{"compound": "HfTa2", "space_group": "Fd-3m", "method": "r2SCAN", "volume of the unit cell [Å³]": 475.9, "number of formula units Z": 8}
{"compound": "AgMnO4", "space_group": "P21/c", "method": "PBEsol", "volume of the unit cell [Å³]": 321.9, "number of atoms in the cell": 24}
{"compound": "Sb2S3", "space_group": "R-3m", "method": "PET-OMAD-S+D3(BJ) (machine-learned potential)", "volume of the unit cell (hexagonal axes, 15 atoms) [Å³]": 334.8, "volume per atom [Å³]": 22.32}
{"compound": "SnW2MoS8", "space_group": "P3m1", "method": "GFN1-xTB (tight binding)", "remark": "doubtful: it relaxed to a cell whose proportions differ from the given one's by over 8%", "volume of the unit cell (12 atoms) [Å³]": 204.8}
{"compound": "ordered Ta0.5Nb0.5I3Br", "space_group": "C2", "method": "r2SCAN+D3(BJ)", "volume of the unit cell [Å³]": 693.6, "number of atoms in the cell": 20}
{"compound": "SiAs", "space_group": "P63/mmc", "method": "r2SCAN+rVV10", "volume of the unit cell (8 atoms) [Å³]": 183.5}
{"compound": "Cd2STe", "space_group": "P3m1", "method": "SevenNet-l3i5 (machine-learned potential)", "volume of the unit cell [Å³]": 124.2, "number of formula units Z": 1}
{"compound": "CaLa2Cu", "space_group": "P4mm", "method": "PBEsol", "volume of the unit cell (Z = 1) [Å³]": 114.6}
{"compound": "Sn5C4Ge", "space_group": "R3m", "method": "PBEsol", "volume of the unit cell (hexagonal axes) [Å³]": 542.7, "number of atoms in the cell": 30}
{"compound": "CaAl2Ga4", "space_group": "I4/mmm", "method": "r2SCAN+SOC", "volume of the unit cell [Å³]": 261.1, "number of atoms in the cell": 14}
{"compound": "Rb4AuCl3", "space_group": "P4/mmm", "method": "r2SCAN+rVV10", "volume of the unit cell (8 atoms) [Å³]": 242.7}
{"compound": "ordered Zr3Sn0.5Si0.5", "space_group": "Pm-3", "method": "LDA", "volume of the unit cell (8 atoms) [Å³]": 160.3}
{"compound": "NiCoSi2", "space_group": "P21", "method": "PBE", "volume of the unit cell (8 atoms) [Å³]": 88.98}
{"compound": "LuAlGeO5", "space_group": "Pbam", "method": "r2SCAN", "volume of the unit cell [Å³]": 330.6, "number of formula units Z": 4, "volume per atom [Å³]": 10.33}
{"compound": "Ti2Ni3Cu3", "space_group": "R32", "method": "EAM (force field)", "volume of the unit cell (hexagonal axes) [Å³]": 316.7, "number of formula units Z": 3}
{"compound": "Ta2B", "space_group": "I4/m", "method": "r2SCAN", "volume of the unit cell (12 atoms) [Å³]": 162.6}
{"compound": "Cr4Fe", "space_group": "I4/m", "method": "r2SCAN", "volume of the unit cell [Å³]": 112.8, "number of formula units Z": 2, "volume per atom [Å³]": 11.28}
{"compound": "Ni4Au2Si7", "space_group": "C2/m", "method": "r2SCAN", "volume of the unit cell (26 atoms) [Å³]": 358.0}
{"compound": "Ho2Te5", "space_group": "Cmcm", "method": "r2SCAN+D4", "volume of the unit cell [Å³]": 819.0, "number of atoms in the cell": 28, "volume per atom [Å³]": 29.25}
{"compound": "Sc4GeSe3", "space_group": "Pmmm", "method": "PET-OMAD-S (machine-learned potential)", "volume of the unit cell [Å³]": 158.8, "number of atoms in the cell": 8}
{"compound": "Ag3HgSe2", "space_group": "R32", "method": "PBEsol", "volume of the unit cell (hexagonal axes) [Å³]": 391.1, "number of formula units Z": 3}
{"compound": "In2AlP3", "space_group": "I-4m2", "method": "PBE", "volume of the unit cell [Å³]": 292.6, "number of formula units Z": 2, "volume per atom [Å³]": 24.39}
{"compound": "MgNiP4O12", "space_group": "C2/c", "method": "r2SCAN+U", "volume of the unit cell [Å³]": 839.5, "number of atoms in the cell": 72}
{"compound": "Au3NbSeTe3", "space_group": "R3m", "method": "r2SCAN+D3(BJ)", "volume of the unit cell (hexagonal axes, Z = 3) [Å³]": 699.3, "volume per atom [Å³]": 29.14}
{"compound": "Cs2NbOF5", "space_group": "I4mm", "method": "r2SCAN", "volume of the unit cell (18 atoms) [Å³]": 389.3}
{"compound": "Mg2CdZnO4", "space_group": "P4/mmm", "method": "WC", "volume of the unit cell [Å³]": 85.00, "number of formula units Z": 1}
{"compound": "face-centered cubic Rh", "method": "r2SCAN", "volume of the unit cell [Å³]": 54.85, "number of atoms in the cell": 4}
{"compound": "Mn2OSe", "space_group": "I-42d", "method": "PBEsol", "remark": "not the ground state", "volume of the unit cell [Å³]": 282.3, "number of formula units Z": 4, "volume per atom [Å³]": 17.64}
{"compound": "Ba3Zr2S7", "space_group": "P21/m", "method": "r2SCAN+rVV10", "volume of the unit cell [Å³]": 632.4, "number of atoms in the cell": 24}
{"compound": "Zr3Cu4Si4", "space_group": "Immm", "method": "r2SCAN", "volume of the unit cell (Z = 2) [Å³]": 326.5, "volume per atom [Å³]": 14.84}
{"compound": "BaPtRhO6", "space_group": "P312", "method": "r2SCAN", "volume of the unit cell [Å³]": 136.3, "number of formula units Z": 1}
{"compound": "Pb4GeTe5", "space_group": "R-3m", "method": "r2SCAN0", "volume of the unit cell (hexagonal axes, Z = 3) [Å³]": 983.1, "volume per atom [Å³]": 32.77}